Simulation summary

## AlBaF2O3P [P-62c, no. 190]
SevenNet-l3i5 (machine-learned potential) results
remark: doubtful: it relaxed to a cell whose proportions differ from the given one's by over 8%
unit cell volume (Z = 2): 234.2 Å³
volume per atom: 14.64 Å³

## dicobalt boride [I4/mcm, no. 140]
PET-OMat-S (machine-learned potential) results
volume of the unit cell: 103.9 Å³
number of formula units Z: 4

## H11Na2Ta3W6 [Imm2, no. 44]
r2SCAN meta-GGA results
cell volume V (44 atoms): 458.9 Å³

## Ag2BiCa2Sb [Pmc2_1, no. 26]
PBEsol0 results
unit-cell volume: 299.1 Å³
number of atoms in the cell: 12